Computed values

| Compound | Symmetry | Case | Functional | Result | measured |
|---|---|---|---|---|---|
| orthorhombic Y2Au3Ga5 intermetallic | Cmc2_1, No. 36 | - | DFT-r2SCAN | energy above hull (E_hull) 0.0 meV atom⁻¹; cohesive energy 3.93 eV/atom; DOS(EF) 0.29 per eV per atom; band value of the electronic specific heat coefficient 6.9 mJ/(mol K²); D_calc 9.78 g cm⁻³; DFT+SOC formation energy -0.681 eV/atom | - |
| trigonal titanium indium nitride Ti2In2N | P-3m1, No. 164 | double counting: fixed, bands: pbesol, kelvin: 600 | PBEsol+DMFT at 600 K with a fixed double counting | proportion of states on the magnetic ions at the poorer edge of the DMFT band gap, defined as 0 if the gap is absent or set by a broad band 0.00 %; electronic heat capacity coefficient by DMFT 12.0 mJ/(mol K²) | - |
| monoclinic lithium uranium titanium sulfide Li2UTi2S6 | C2/m, No. 12 | - | DFT-r2SCAN | energy above hull (E_hull) 43 meV atom⁻¹; cohesive energy 4.89 eV/atom; DOS(EF) 0.36 per eV per atom; band value of the electronic specific heat coefficient 9.5 mJ/(mol K²); D_calc 4.20 g cm⁻³; DFT+SOC formation energy -1.642 eV/atom | - |
| cubic platinum bismuth arsenide PtBiAs | P2_13, No. 198 | - | DFT-r2SCAN | energy above hull (E_hull) 56 meV atom⁻¹; cohesive energy 3.99 eV/atom; DOS(EF) 0.12 per eV per atom; band value of the electronic specific heat coefficient 0.84 mJ/(mol K²); D_calc 12.18 g cm⁻³; DFT+SOC formation energy -0.330 eV/atom | - |
| V2FePt3 | - | (010) film, about 11 Å thick ({110} on the underlying tetragonal axes), with Co for the outermost Pt | PBEsol+DMFT | coefficient of the T-linear term in the electronic heat capacity 38.580 mJ/(mol K²) | - |
| orthorhombic sodium trithiophosphate (Na3POS3) | Cmc2_1, No. 36 | - | DFT-r2SCAN | isochoric molar heat capacity at 50 K 48.8 J/(mol K); isochoric molar heat capacity at 100 K 101.6 J/(mol K); isochoric molar heat capacity at 200 K 149.6 J/(mol K); isochoric molar heat capacity at 298 K 169.6 J/(mol K); isochoric molar heat capacity at 600 K 189.6 J/(mol K); isochoric molar heat capacity at 1000 K 196.0 J/(mol K) | - |
| α-silver aluminate (AgAlO2) | - | - | DFT-r2SCAN | entropy at 298.15 K 69.64 J/(mol K) | - |
| CaCu5-type Pt5Sr | - | - | DFT-r2SCAN | energy above hull (E_hull) 0.0 meV atom⁻¹; cohesive energy 5.63 eV/atom; DOS(EF) 0.50 per eV per atom; band value of the electronic specific heat coefficient 7.08 mJ/(mol K²); D_calc 15.75 g cm⁻³; DFT+SOC formation energy -0.573 eV/atom | density = 16.14 g/cm³ (Cu5Ca type) |
| monoclinic Ir3Te2Se4 | C2/m, No. 12 | - | DFT-r2SCAN | energy above hull (E_hull) 25 meV atom⁻¹; cohesive energy 4.37 eV/atom; DOS(EF) 0.25 per eV per atom; band value of the electronic specific heat coefficient 5.22 mJ/(mol K²); D_calc 9.88 g cm⁻³; DFT+SOC formation energy -0.360 eV/atom | - |
| Ca2Fe2Ge2N | C2/m | - | DFT-r2SCAN | energy above hull (E_hull) 0.0 meV atom⁻¹; cohesive energy 4.31 eV/atom; DOS(EF) 0.37 per eV per atom; band value of the electronic specific heat coefficient 6.09 mJ/(mol K²); D_calc 4.91 g cm⁻³ | - |
| monoclinic V8Cr2Ir intermetallic | C2/m, No. 12 | - | DFT-r2SCAN | energy above hull (E_hull) 20 meV atom⁻¹; cohesive energy 4.89 eV/atom; DOS(EF) 0.85 per eV per atom; band value of the electronic specific heat coefficient 22.0 mJ/(mol K²); D_calc 8.26 g cm⁻³; DFT+SOC formation energy -0.209 eV/atom | - |
| tetragonal Mg4TiRh5 intermetallic | P4/mmm, No. 123 | - | DFT-r2SCAN | energy above hull (E_hull) 24 meV atom⁻¹; cohesive energy 4.50 eV/atom; DOS(EF) 0.40 per eV per atom; band value of the electronic specific heat coefficient 9.4 mJ/(mol K²); D_calc 7.44 g cm⁻³ | - |
| monoclinic RbBS3 | P2_1/c, No. 14 | - | DFT-r2SCAN | vibrational entropy S_vib at T = 50 K 25.0 J/(mol K); vibrational entropy S_vib at T = 100 K 57.0 J/(mol K); vibrational entropy S_vib at T = 200 K 106.5 J/(mol K); vibrational entropy S_vib at T = 298 K 144.0 J/(mol K); vibrational entropy S_vib at T = 600 K 221.0 J/(mol K); vibrational entropy S_vib at T = 1000 K 282.0 J/(mol K) | - |
| L12 Ni3Pt | Pm-3m, No. 221 | +0.5% (001) biaxial strain | PBEsol+DMFT | coefficient of the T-linear term in the electronic heat capacity 41.40 mJ/(mol K²) | - |
| monoclinic palladium aluminum gallium oxide Pd3AlGa2O6 | C2/m, No. 12 | - | PBEsol+DMFT | coefficient of the T-linear term in the electronic heat capacity 4.44 mJ/(mol K²) | - |
| TiAl3 | - | (111) film, about 11 Å thick | PBEsol+DMFT | coefficient of the T-linear term in the electronic heat capacity 3.704 mJ/(mol K²) | - |
| Sc6Rh5Si | Cmmm | - | DFT-r2SCAN | energy above hull (E_hull) 82 meV atom⁻¹; cohesive energy 5.64 eV/atom; DOS(EF) 0.36 per eV per atom; band value of the electronic specific heat coefficient 10.1 mJ/(mol K²); D_calc 6.69 g cm⁻³ | - |
| Rh5Zn4In | P4/mmm | - | DFT-r2SCAN | energy above hull (E_hull) 6 meV atom⁻¹; cohesive energy 4.01 eV/atom; DOS(EF) 0.41 per eV per atom; band value of the electronic specific heat coefficient 9.6 mJ/(mol K²); D_calc 10.63 g cm⁻³ | - |
| tetragonal Sr2Pd3Ga4Sn intermetallic | P-4m2, No. 115 | - | DFT-r2SCAN | energy above hull (E_hull) 45 meV atom⁻¹; cohesive energy 3.72 eV/atom; DOS(EF) 0.49 per eV per atom; band value of the electronic specific heat coefficient 11.5 mJ/(mol K²); D_calc 7.11 g cm⁻³; DFT+SOC formation energy -0.669 eV/atom | - |
| FeRh2Cu | Fm-3m | - | DFT-r2SCAN | energy above hull (E_hull) 53 meV atom⁻¹; cohesive energy 4.94 eV/atom; DOS(EF) 0.74 per eV per atom; band value of the electronic specific heat coefficient 7.00 mJ/(mol K²); D_calc 10.41 g cm⁻³ | - |
| monoclinic calcium magnesium germanide CaMg3Ge2 | C2/m, No. 12 | - | DFT-r2SCAN | energy above hull (E_hull) 122 meV atom⁻¹; cohesive energy 2.88 eV/atom; DOS(EF) 0.26 per eV per atom; band value of the electronic specific heat coefficient 3.72 mJ/(mol K²); D_calc 3.19 g cm⁻³ | - |
| Y4FeSn | P-1 | - | DFT-r2SCAN | energy above hull (E_hull) 105 meV atom⁻¹; cohesive energy 4.35 eV/atom; DOS(EF) 0.48 per eV per atom; band value of the electronic specific heat coefficient 6.78 mJ/(mol K²); D_calc 5.33 g cm⁻³; DFT+SOC formation energy -0.285 eV/atom | - |
| hexagonal URuGa intermetallic | P-62m, No. 189 | - | DFT-r2SCAN | vibrational entropy S_vib at T = 50 K 19.5 J/(mol K); vibrational entropy S_vib at T = 100 K 51.6 J/(mol K); vibrational entropy S_vib at T = 200 K 96.3 J/(mol K); vibrational entropy S_vib at T = 298 K 124.8 J/(mol K); vibrational entropy S_vib at T = 600 K 176.1 J/(mol K); vibrational entropy S_vib at T = 1000 K 214.2 J/(mol K) | - |
| monoclinic cobalt ruthenium phosphide CoRuP2 | P2_1/m, No. 11 | (001) surface, thickness t = 11.5 Å | PBEsol+DMFT | coefficient of the T-linear term in the electronic heat capacity 5.432 mJ/(mol K²) | - |
| rhombohedral magnesium boride MgB | R-3m, No. 166 | - | r2SCAN+rVV10 | vibrational entropy S_vib at T = 50 K 0.6 J/(mol K); vibrational entropy S_vib at T = 100 K 4.6 J/(mol K); vibrational entropy S_vib at T = 200 K 17.4 J/(mol K); vibrational entropy S_vib at T = 298 K 29.8 J/(mol K); vibrational entropy S_vib at T = 600 K 58.4 J/(mol K); vibrational entropy S_vib at T = 1000 K 82.2 J/(mol K) | - |
| MoSi2-type PdTi2 | - | -4.5% (100) biaxial strain | PBEsol+DMFT | coefficient of the T-linear term in the electronic heat capacity 6.915 mJ/(mol K²) | - |
| tetragonal ZnSrAsF | P4/nmm, No. 129 | - | PET-OMAD-S (machine-learned potential) | lowest Γ-point phonon frequency excluding acoustic modes (imaginary reported as negative) 72.65 cm⁻¹; orientation-averaged linear thermal expansion coefficient αL(300 K) 20.80 10⁻⁶/K; mean Gruneisen parameter ⟨γ⟩ (300 K) 1.646; isobaric heat capacity Cp at T = 300 K 97.12 J/(mol K); entropy at 298.15 K 139.08 J/(mol K) | - |
| hexagonal Zr3Ti3Sn2Pb intermetallic | P-62m, No. 189 | - | PBEsol+DMFT | coefficient of the T-linear term in the electronic heat capacity 18.180 mJ/(mol K²) | - |
| Ti4AlN3 MAX phase | - | - | r2SCAN with the coupling to phonons | r2SCAN electronic specific heat coefficient γ, including any spin-orbit correction 2.76 mJ/(mol K²) | Sommerfeld coefficient = 8.08 mJ/(mol K²) |
| orthorhombic cesium lutetium silver telluride CsLuAgTe3 | Cmcm, No. 63 | - | r2SCAN+rVV10 | energy above hull (E_hull) 38 meV atom⁻¹; cohesive energy 3.72 eV/atom; DOS(EF) 0.38 per eV per atom; band value of the electronic specific heat coefficient 5.34 mJ/(mol K²); D_calc 6.46 g cm⁻³; DFT+SOC formation energy -1.049 eV/atom | - |
| trigonal TiAgAl3 intermetallic | P3m1, No. 156 | under an applied pressure of 5 GPa | PBEsol+DMFT | coefficient of the T-linear term in the electronic heat capacity 8.290 mJ/(mol K²) | - |
| MnIr3 | Pm-3m | - | PBEsol+DMFT | coefficient of the T-linear term in the electronic heat capacity 29.580 mJ/(mol K²) | - |